crystal  space group  theory  remark  result
orthorhombic HgAg₂P₂  Cmcm  r2SCAN+rVV10  -  net moment 0.00 μB per formula unit
hexagonal Rb₂Te  P6₃/mmc  r2SCAN+rVV10  -  magnetic moment 0.00 μB/formula unit
orthorhombic HfPb₂F₈  Pnma  DFT (r2SCAN)  -  total magnetic moment per formula unit 0.00 μB
cubic ReNa₂Cl₆  Fm3̄m  DFT (PBE)  other calculations of this phase find no net moment  magnetic moment 3.00 μB per formula unit
monoclinic Be₂BaSi₂O₇  C2  DFT (r2SCAN)  -  magnetic moment 0.00 μB per formula unit
hexagonal ZnTiZrN  P6₃mc  DFT (r2SCAN)  -  total spin moment 0.00 μB/formula unit
cubic Th₄Si₃  I4̄3d  DFT (r2SCAN)  -  total magnetic moment per formula unit 0.00 μB
rhombohedral NiK₂Cl₆  R3̄m  r2SCAN+rVV10  -  total magnetic moment 0.00 μB/formula unit
monoclinic Zn₂Mg₂LiP₃  Cm  DFT (r2SCAN)  -  net magnetic moment 0.00 μB/formula unit
cubic NiFe  Pm3̄m  SCAN  -  net magnetic moment 3.72 μB per formula unit
orthorhombic Ti₅Ge₂Sb₂  Cmce  DFT (r2SCAN)  -  total spin moment 0.00 μB per formula unit
Mo2O4(P2O7)  Pnma  r2SCAN+U  -  net magnetic moment per formula unit 0.00 μB
cubic BaKAs  F4̄3m  DFT (r2SCAN)  -  magnetic moment per formula unit 0.00 μB
orthorhombic VNbTi₂O₈  Pmmm  DFT (PBEsol)  another spin order may be lower  total magnetic moment per formula unit 1.61 μB
cubic WNiBa₂O₆  Fm3̄m  hybrid DFT (HSE06)  -  total magnetic moment 0.00 μB/formula unit
orthorhombic ZrCl₄  Pca2₁  r2SCAN+rVV10  -  total magnetic moment per formula unit 0.00 μB
CsCl-type CuGd  -  DFT (PBEsol)  other calculations of this phase find no net moment  magnetic moment per formula unit 7.17 μB
tetragonal Cu₄PtCo₄  I4/mmm  DFT (PBEsol)  another spin order may be lower  net magnetic moment per formula unit 6.74 μB
orthorhombic RhAcSr  Pmmn  rev-vdW-DF2  -  magnetic moment 0.00 μB/formula unit
trigonal GaCo₃Fe₂  P3̄m1  DFT (PBEsol)  -  total spin moment 9.57 μB per formula unit
tetragonal Ag₃TiZr₂  P4/mmm  AM05  doubtful; another spin order may be lower  magnetic moment per formula unit 0.75 μB
tetragonal Pd₂RhTh  P4/mmm  DFT (r2SCAN)  -  magnetic moment 0.00 μB/formula unit
tetragonal HgTl₃Br₅  I4/mcm  r2SCAN+rVV10  -  net moment 0.00 μB per formula unit
orthorhombic Fe₂Mn  Cmcm  DFT (r2SCAN)  the magnetic order is undecided  total spin moment 9.36 μB per formula unit
ZnSO4  I-4  hybrid DFT (HSE06)  -  magnetic moment per formula unit 0.00 μB
orthorhombic RhMg₂Sr  Cmcm  DFT (r2SCAN)  -  total spin moment 0.00 μB per formula unit
cubic FeTc₂Ge  Fm3̄m  DFT (PBE)  -  net moment per formula unit 0.00 μB
orthorhombic HgMnS₂  Pmc2₁  DFT (r2SCAN)  not the ground state  total magnetic moment 5.0 μB/formula unit
triclinic C₈H₇EuO₉S  P1̄  r2SCAN+rVV10  -  magnetic moment 6.00 μB per formula unit
rhombohedral Rh₃Ca₂Sb  R3̄m  DFT (r2SCAN)  -  magnetic moment per formula unit 0.00 μB
orthorhombic IrLaSi₂  Cmcm  r2SCAN+rVV10  -  magnetic moment 0.00 μB per formula unit
C38-type AlMnGe  -  rev-vdW-DF2+SOC  -  total spin moment 1.74 μB/formula unit